Simulation summary

According to r²SCAN+rVV10, tungsten carbide (101̄1) (P6̄m2) grown on Ru₄Si₃(001) (Pnma) has a work of separation of 4.64 J/m², a shortest distance across of 2.02 Å and a contact potential of -0.381 eV.
According to r2SCAN, Y₅Zr₄Co₄ in I4/m has a mean Bader charge (Y) of 1.30 e, a mean Bader charge (Zr) of 0.36 e and a mean Bader charge (Co) of -1.99 e.
At the r²SCAN+rVV10 with HSE06 band edges level, a Te vacancy (V_Te) in Ag₂CdSiTe₂Se₂ in C2 (at the allowed chemical potentials that minimize its formation energy) shows a formation energy with Fermi level at valence band top (charge +2) of 1.20 eV, a formation energy with Fermi level at valence band top (charge +1) of 1.82 eV, a formation energy with Fermi level at valence band top (charge 0) of 1.63 eV, a formation energy with Fermi level at valence band top (charge -1) of 2.56 eV and a formation energy with Fermi level at valence band top (charge -2) of 3.70 eV.
At the r2SCAN level, CuAuNb₂S₄ in P3̄m1 shows a volume of 18.4 Å³ per atom.
At the r²SCAN with HSE06 band edges level, a Ca-on-Pd antisite (Ca_Pd) in Ca₂PdO₄ in Pbam (remark: further charges may be stable) shows a zero phonon line (electron capture at charge -1) of 1.68 eV, a relaxation energy (electron capture at charge -1) of 0.38 eV, a mean phonon energy (electron capture at charge -1) of 61 meV, a lower bound on the Huang Rhys factor (electron capture at charge -1) of 6.2, a classical barrier to nonradiative capture (electron capture at charge -1) of 1.10 eV and an emission peak if radiative (electron capture at charge -1) of 1.29 eV.
According to PET-OMat-S (machine-learned potential), Ta3Nb2 in I4/mmm has a lowest optical phonon at the zone centre (negative if imaginary) of 54.93 cm⁻¹.
According to MACE-MPA-0 (machine-learned potential), a neutral Nb vacancy (V_Nb) (site 2 of 2) in Ta₁₀Nb₃ in P1̄ (26-atom simulation cell, Ta-rich chemical potentials) has a formation energy of 2.77 eV.
According to PBEsol, Au₂InBi₂ in P6₃/mmc (at a pressure of 6 GPa) has a density of states within about 0.2 eV of the Fermi level of 0.324 states/eV per atom.
At the the bands' velocities (r²SCAN, with PBEsol's spin-orbit correction) level, HfVSi in P4/nmm shows a plasma energy in r2SCAN, with any correction for spin-orbit coupling of 3.73 eV.
At the r2SCAN level, LaPtGa₆ in P4/mmm shows a volume of 19.0 Å³ per atom.
According to r2SCAN, 39.9Al₂O₃·60.1CaO glass (remark: a learned potential made the glass) has a static dielectric constant of 10.244.
At the r2SCAN level, Y₂Ag₅Zn₁₂ in R3̄m shows a field gradient Vzz (Y) of 0.56 ×10²¹ V/m² and a field gradient's asymmetry (Y) of 0.00.